DFT results

SevenNet-0 (machine-learned potential) gives K2HfF4BrCl [No. 8] a volume of the unit cell of 406.7 Å³, a number of formula units Z of 2 and a volume per atom of 22.59 Å³. r2SCAN gives CuNbO3F [P-1] a volume of the conventional unit cell (12 atoms) of 149.9 Å³. PBEsol predicts that Pd3InSn [No. 12] has a volume of the conventional unit cell (20 atoms) of 336.7 Å³. PBEsol gives MgSnBi2 [I-42d] a cell volume of 596.1 Å³ and a number of atoms in the cell of 16. r2SCAN predicts that Rb2CuFeF6 [No. 225] has a unit-cell volume (40 atoms) of 574.8 Å³. PBEsol gives BaRh6Si4 [No. 187] a volume of the conventional unit cell (11 atoms) of 163.3 Å³. HSE06 predicts that Pb2AlTaO6 [No. 225] has a volume of the unit cell (40 atoms) of 481.5 Å³. r2SCAN gives BeGa2GeN4 [No. 31] a volume of the conventional unit cell (16 atoms) of 164.3 Å³.